Simulation summary

Calculations on Sc₂S₃ (C2/m) with r2SCAN shifted to the HSE06 gap yield a static index of refraction (electronic only) of 2.61, an electronic contribution to the dielectric constant of 6.84, a refractive index at 589 nm of 2.87, a birefringence in the long-wavelength limit of 0.045, a birefringence at 589 nm of 0.051 and a direct-transition absorption onset at α = 1 × 10⁴ cm⁻¹ of 2.89 eV.
Calculations on Fe₁₃Pt₃ (Amm2) with DFT-r2SCAN yield a N_3d(E_F) of Fe in states/(eV·Fe atom) of 0.46 and a N_5d(E_F) of Pt in states/(eV·Pt atom) of 0.30.
With DFT-r2SCAN, we obtain for Nd2Pt2O7 (Fd-3m) (at 300 K) a median mean free path of heat-carrying phonons of 170 nm, a median velocity of the phonons responsible for heat conduction of 2.9 km/s and a median relaxation time of heat-carrying phonons of 59 ps.
With r2SCAN+rVV10 with HSE06 band edges, we obtain for the FePt (101)/CaCd₂Sb₂ (0001) interface (remark: this method failed a lab check: a barrier's change between two metals on one substrate) an E_c − E_F at the interface of 0.233 eV and an E_F − E_v at the interface of 0.347 eV.
Calculations on YNiRh₂ (R3̄m) with DFT-r2SCAN yield a real part ε_1 of the complex permittivity for 633 nm light of -14 and an Im(ε) at 633 nm of 26.
Calculations on PrFeGe₃ (I4mm) with DFT-r2SCAN yield a net magnetisation without the 4f contribution of 1.06 μB per formula unit, a magnetization μ₀M without 4f moments of 0.13 T and a Fermi-level spin polarization in percent (4f moments excluded) of 8.
With r2SCAN+rVV10, we obtain for Mo₂TeSe₃ (P3m1) (at 600 K) a median velocity of phonons carrying heat along the worst-conducting direction of 1.4 km/s and a median relaxation time τ of the heat carriers in the most thermally resistive direction of 57 ps.
With DFT-r2SCAN, we obtain for CaAl₂Se₂S₂ (Cccm) (at 600 K) a lattice component of thermal conductivity (κ_l) of 1.0 W m⁻¹ K⁻¹, a κ_lat without phonon-isotope scattering of 1.0 W m⁻¹ K⁻¹, a phonon thermal conductivity for a grain size of 100 nm of 0.92 W m⁻¹ K⁻¹, a phonon thermal diffusivity of 0.61 mm²/s, a volumetric heat capacity at constant volume of 1.69 MJ/(m³ K) and a heat-capacity-weighted anharmonic linewidth-to-frequency ratio in percent of 5.6.
Calculations on SrCo₂B₂ (I4/mmm) with DFT-r2SCAN yield a N_4d(E_F) of Sr in states/(eV·Sr atom) of 0.19, a N_3d(E_F) of Co in states/(eV·Co atom) of 0.29 and a N_2p(E_F) of B in states/(eV·B atom) of 0.13.
Calculations on a Rh₂P (100)/WS₂ (0001) stack with r2SCAN+rVV10 (remark: this method failed a lab check: work of separation) yield a separation work of 1.92 J/m².
With the study of a defect in DD-RSH-CAM (with r2SCAN's lattice and size correction), we obtain for interstitial H in Li2CdSiO4 (I-42m) a DD-RSH-CAM donor ionization energy of interstitial hydrogen (level below E_C) of 1.02 eV, an E_A − E_VBM of the defect (DD-RSH-CAM) of 5.35 eV, a deepest defect level from the nearest band edge (DD-RSH-CAM) of 1.02 eV and a DD-RSH-CAM formation energy of H_i⁺ at the VBM referenced to H₂ gas of -2.88 eV.
With r2SCAN with spin–orbit coupling, we obtain for free carriers (electrons) in SrCa₃Sn₄O₁₂ (Pm) a S at carrier concentration 1e+18 cm⁻³ and T = 900 K of -522 μV K⁻¹, a S at carrier concentration 1e+19 cm⁻³ and T = 900 K of -326 μV K⁻¹ and a S at carrier concentration 1e+20 cm⁻³ and T = 900 K of -146 μV K⁻¹.